Calculated properties

With r2SCAN, we obtain for TbNiAl in P-62m a ΔE_hull of 6 meV atom⁻¹, an electronic DOS g(EF) of 0.73 per eV per atom, a band value of the electronic specific heat coefficient of 5.16 mJ/(mol K²) and a crystallographic density Dx of 7.53 g cm⁻³.
With r2SCAN, we obtain for TaW2MoB4 in Pmm2 a ΔE_hull of 13 meV atom⁻¹, an atomisation energy per atom of 7.32 eV per atom, an electronic DOS g(EF) of 0.33 per eV per atom, a band value of the electronic specific heat coefficient of 6.16 mJ/(mol K²), a crystallographic density Dx of 13.55 g cm⁻³ and a formation energy with SOC of -0.527 eV per atom.
With r2SCAN, we obtain for Cr4ZnGaN2 in P-6m2, #187 a ΔE_hull of 65 meV atom⁻¹, an atomisation energy per atom of 3.90 eV per atom, an electronic DOS g(EF) of 0.42 per eV per atom, a band value of the electronic specific heat coefficient of 7.84 mJ/(mol K²) and a crystallographic density Dx of 6.62 g cm⁻³.
Calculations on Sc8P3NSe3 in R-3m with r2SCAN yield a ΔE_hull of 114 meV atom⁻¹, an atomisation energy per atom of 5.32 eV per atom, an electronic DOS g(EF) of 0.53 per eV per atom, a band value of the electronic specific heat coefficient of 18.8 mJ/(mol K²) and a crystallographic density Dx of 3.95 g cm⁻³.
Calculations on Y2AcS4 in Cmcm, #63 with r2SCAN yield a ΔE_hull of 2 meV atom⁻¹, an atomisation energy per atom of 5.81 eV per atom, an electronic DOS g(EF) of 0.26 per eV per atom, a band value of the electronic specific heat coefficient of 4.27 mJ/(mol K²), a crystallographic density Dx of 5.10 g cm⁻³ and a formation energy with SOC of -2.437 eV per atom.
Calculations on Ce5Cr2S12 in C2/m, #12 with r2SCAN yield a ΔE_hull of 27 meV atom⁻¹, an atomisation energy per atom of 5.15 eV per atom, an electronic DOS g(EF) of 1.04 per eV per atom, a band value of the electronic specific heat coefficient of 46.6 mJ/(mol K²) and a crystallographic density Dx of 4.45 g cm⁻³.
With r2SCAN, we obtain for BaAg4Ge2 in Cmmm, #65 a ΔE_hull of 51 meV atom⁻¹, an atomisation energy per atom of 3.26 eV per atom, an electronic DOS g(EF) of 0.37 per eV per atom, a band value of the electronic specific heat coefficient of 6.16 mJ/(mol K²) and a crystallographic density Dx of 7.88 g cm⁻³.
With r2SCAN, we obtain for La2Pd3In5 in Cmc2_1, #36 a ΔE_hull of 4 meV atom⁻¹, an atomisation energy per atom of 3.97 eV per atom, an electronic DOS g(EF) of 0.54 per eV per atom, a band value of the electronic specific heat coefficient of 12.8 mJ/(mol K²) and a crystallographic density Dx of 8.48 g cm⁻³.
With r2SCAN, we obtain for Heusler Ru2FeSn a ΔE_hull of 0.0 meV atom⁻¹, an atomisation energy per atom of 5.23 eV per atom, an electronic DOS g(EF) of 0.47 per eV per atom, a band value of the electronic specific heat coefficient of 4.44 mJ/(mol K²), a crystallographic density Dx of 10.58 g cm⁻³ and a formation energy with SOC of -0.101 eV per atom.
Calculations on La3GaSn2 in Pnma, #62 with r2SCAN yield a ΔE_hull of 75 meV atom⁻¹, an atomisation energy per atom of 4.35 eV per atom, an electronic DOS g(EF) of 0.49 per eV per atom, a band value of the electronic specific heat coefficient of 6.90 mJ/(mol K²), a crystallographic density Dx of 6.44 g cm⁻³ and a formation energy with SOC of -0.829 eV per atom.
Calculations on Rh3Pd in P4/mmm, #123 with r2SCAN yield a ΔE_hull of 50 meV atom⁻¹, an atomisation energy per atom of 5.06 eV per atom, an electronic DOS g(EF) of 1.44 per eV per atom, a band value of the electronic specific heat coefficient of 13.60 mJ/(mol K²) and a crystallographic density Dx of 12.29 g cm⁻³.
Calculations on MgNiAu2O6 in C2/c, #15 with r2SCAN+U yield a ΔE_hull of 136 meV atom⁻¹, an electronic DOS g(EF) of 0.33 per eV per atom, a band value of the electronic specific heat coefficient of 7.8 mJ/(mol K²), a crystallographic density Dx of 8.16 g cm⁻³ and a formation energy with SOC of -0.878 eV per atom.
With r2SCAN, we obtain for Y2RuZn3 in R-3m a ΔE_hull of 9 meV atom⁻¹, an atomisation energy per atom of 3.57 eV per atom, an electronic DOS g(EF) of 0.53 per eV per atom, a band value of the electronic specific heat coefficient of 7.44 mJ/(mol K²) and a crystallographic density Dx of 7.25 g cm⁻³.
Calculations on La4AuC in C2/c, #15 with r2SCAN yield a ΔE_hull of 87 meV atom⁻¹, an atomisation energy per atom of 4.80 eV per atom, an electronic DOS g(EF) of 1.03 per eV per atom, a band value of the electronic specific heat coefficient of 14.58 mJ/(mol K²), a crystallographic density Dx of 7.19 g cm⁻³ and a formation energy with SOC of -0.352 eV per atom.
With r2SCAN, we obtain for Zr3Al5 in I4/mmm, #139 a ΔE_hull of 89 meV atom⁻¹, an atomisation energy per atom of 4.88 eV per atom, an electronic DOS g(EF) of 0.42 per eV per atom, a band value of the electronic specific heat coefficient of 8.00 mJ/(mol K²) and a crystallographic density Dx of 4.65 g cm⁻³.
Calculations on SnP in P-3m1 with r2SCAN+rVV10 yield a ΔE_hull of 57 meV atom⁻¹, an atomisation energy per atom of 3.51 eV per atom, an electronic DOS g(EF) of 0.20 per eV per atom, a band value of the electronic specific heat coefficient of 0.94 mJ/(mol K²), a crystallographic density Dx of 4.99 g cm⁻³ and a formation energy with SOC of -0.001 eV per atom. In the lab, SnP (hexagonal) shows a density of 4.98 g/cm³ (298 K).